Computed values

Crystal & Space group & System & Method & Work function [eV] \\
\hline
Pd5GeSb & P4/mmm & (113) slab & r²SCAN & 4.69 \\